Simulation summary

* Mg<sub>3</sub>ZnAl<sub>3</sub>Ge<sub>2</sub> [P-62m, no. 189]: r2SCAN meta-GGA R(450 nm) 70 %, R(550 nm) 62 %, R(633 nm) 60 %, R(650 nm) 60 %
* RhTi<sub>3</sub>S<sub>6</sub>(2-1-16) surface [R-3, no. 148]: r2SCAN meta-GGA γ<sub>surf</sub> 0.64 J/m2
* SrAuF<sub>6</sub> [C2/m, no. 12]: r2SCAN meta-GGA Au 5d PDOS per atom integrated over occupied states 8.3, occupied Au 5d band center relative to the valence band maximum -4.89 eV, F 2p PDOS per atom integrated over occupied states 5.6, occupied F 2p band center relative to the valence band maximum -3.39 eV
* Cs<sub>2</sub>Pb<sub>2</sub>BrCl<sub>5</sub> [Cm, no. 8]: r2SCAN meta-GGA static k value 18.4
* Rb3NaV2O7 [C2/m]: r2SCAN meta-GGA shear elastic modulus 20.2 GPa, Young's modulus of elasticity 51.0 GPa, Poisson's ratio ν 0.26, mass density 3.60 g cm⁻³, bulk modulus 33.8 GPa, A<sub>U</sub> 0.74
* SnS [P-1, no. 2]: HSE06+SOC ratio of electrical conductivity to relaxation time along the highest-conductivity axis at 600 K without doping 0.00055 ×10¹⁸ per Ω m s, ratio of electrical conductivity to relaxation time along the highest-conductivity axis at 900 K without doping 0.026 ×10¹⁸ per Ω m s, σ<sub>2</sub>/τ (undoped, 600 K) 0.00032 ×10¹⁸ per Ω m s, σ<sub>2</sub>/τ (undoped, 900 K) 0.014 ×10¹⁸ per Ω m s, σ/τ (no doping, third principal direction, T = 600 K) 0.00015 ×10¹⁸ per Ω m s, σ/τ (no doping, third principal direction, T = 900 K) 0.0068 ×10¹⁸ per Ω m s
* BaMgPt<sub>2</sub>Al [I-4m2, no. 119]: r2SCAN meta-GGA mean atomic volume 21.8 Å^3/atom
* Cu<sub>2</sub>SnO<sub>5</sub> [P2<sub>1</sub>/c, no. 14]: r2SCAN+rVV10 mean atomic volume 10.7 Å^3/atom
* MnIrGa<sub>2</sub> [I4/mmm, no. 139]: DFT (PBEsol) bulk modulus K 176 GPa
* Hf<sub>3</sub>ZrW<sub>4</sub>Ag<sub>4</sub> [I4mm, no. 107]: DFT (PBEsol) mean density of states in a window of roughly ±0.4 eV centred on E<sub>F</sub> 0.489 states/eV per atom, Voigt–Reuss–Hill shear modulus 71.09 GPa, VRH Young's modulus 187.9 GPa, maximum phonon frequency at Γ (simulation cell) 212.8 cm^-1, Poisson's ratio (Hill) 0.322, longitudinal sound velocity v<sub>l</sub> (polycrystalline) 4.372 km s⁻¹
* wolframite InTaO<sub>4</sub> [P2/c, no. 13], Ti<sub>Ta</sub>, in the growth that favours it most: r2SCAN with HSE06 band edges defect formation energy at the valence band maximum (q = 0) 1.83 eV, defect formation energy at the valence band maximum (q = -1) 2.94 eV, defect formation energy at the valence band maximum (q = -2) 8.25 eV
* RhPt3Zn [Cmcm]: r2SCAN meta-GGA shear elastic modulus 81.9 GPa, Young's modulus of elasticity 221 GPa, Poisson's ratio ν 0.35, mass density 17.2 g cm⁻³, bulk modulus 240 GPa, A<sub>U</sub> 0.60
* P3121 Te(10-10) on Cmc21 BaZnF4(110): r2SCAN+rVV10 with HSE06 band edges valence band step from the substrate to the film 4.03 eV, conduction band step from the substrate to the film -2.72 eV
* CsHIF [Cm, no. 8]: r2SCAN+rVV10 mean atomic volume 30.0 Å^3/atom
* MnNi2Rh [I-4m2]: r2SCAN meta-GGA imaginary part of the dielectric constant due to interband transitions at 3 eV 17, imaginary part of the dielectric constant due to interband transitions at 5 eV 5.8
* Hg<sub>3</sub>O<sub>2</sub>Cl<sub>2</sub> [P2<sub>1</sub>/c, no. 14], conduction electrons: HSE06+SOC thermoelectric power at 900 K and a carrier density of 1e+18 cm⁻³ -462 uV/K, thermoelectric power at 900 K and a carrier density of 1e+19 cm⁻³ -268 uV/K, thermoelectric power at 900 K and a carrier density of 1e+20 cm⁻³ -103 uV/K